First-principles data

- Ba₂CuTeO₆ [P-1]: r²SCAN isochoric specific heat at 298 K 0.361 J/(g K)
- AgCo2F6 [P-1]: r2SCAN+U distance to the next valence band of its spin 0.00 eV
- Cu₄TiTe₄ [I-42m], -0.75% uniaxial strain along [110]: BLYP calculated band gap 0.95 eV
- Ca₃Cu₇Al₂ [R-3m]: r²SCAN plasma frequency 3.99 eV, rms Fermi velocity 5.18 ×10⁵ m/s, resistivity times mean free path 18.0 ×10⁻¹⁶ Ω m², lowest plasma frequency 3.80 eV, highest plasma frequency 4.34 eV, resistivity times mean free path along best axis 15.3 ×10⁻¹⁶ Ω m²
- Zr₄PSe₅ [C2/m]: r²SCAN resistivity times mean free path along worst axis 99.3 ×10⁻¹⁶ Ω m²
- C₆H₆KNaO₇ [P-1], conduction-band electrons: r2SCAN+SOC (remark: The electrons are so heavy that they may hop rather than move in bands, which the calculation assumes) Seebeck coefficient at 300 K (doping 1e+18 per cm³) -707 μV/K, Seebeck coefficient at 300 K (doping 1e+19 per cm³) -509 μV/K, Seebeck coefficient at 300 K (doping 1e+20 per cm³) -310 μV/K, Seebeck coefficient at 300 K (doping 1e+21 per cm³) -110 μV/K
- Y₂MnCrO₆ [P2₁/c], (111) surface, outermost layer O, subsurface 2 O, O and O, from the bulk band edges: HSE surface ionization energy 6.21 eV
- monoclinic K₃YF₆: LDA (remark: the highest polar mode's) TO phonon at Γ 430 cm⁻¹
- MgAlNbWN₄ [P3m1]: r²SCAN shear modulus 182 GPa, Young's modulus 449 GPa
- Ta₆Nb₅Pt [Immm]: r²SCAN formation energy -0.17 eV per atom
- Cs2Sn2Cl5I [Amm2], -2% biaxial strain in the (001) plane: HSE lowest optical phonon at the zone centre (negative if imaginary) -47.46 cm⁻¹
- ilmenite-type MgTiO₃, hole transport: HSE06+SOC Seebeck coefficient at 300 K (doping 1e+18 per cm³) 805 μV/K, Seebeck coefficient at 300 K (doping 1e+19 per cm³) 607 μV/K, Seebeck coefficient at 300 K (doping 1e+20 per cm³) 409 μV/K, Seebeck coefficient at 300 K (doping 1e+21 per cm³) 218 μV/K
- Cs2LiNp3O12 [R-3m], 237Np Mössbauer spectrum: r²SCAN isomer shift against NpAl2 (Np) -80 mm/s, quadrupole coupling (Np) 225.60 mm/s, field gradient Vzz (Np) 115 ×10²¹ V/m², field gradient's asymmetry (Np) 0.16
- Ca₃Ce₂NpN₆ [C2/m]: r²SCAN hole mass (along a) 5.1 m_e, hole mass (along b) 5.5 m_e, hole mass (normal to the ab plane) 32 m_e
- AuNiSb2 [P-3m1]: GGA-PBEsol elastic Debye temperature 213.4 K
- VMn6Al5 [Immm]: r²SCAN field gradient Vzz (V) 0.57 ×10²¹ V/m², field gradient's asymmetry (V) 0.09, quadrupole coupling size (V) 0.716 MHz, highest NQR line (V) 0.153 MHz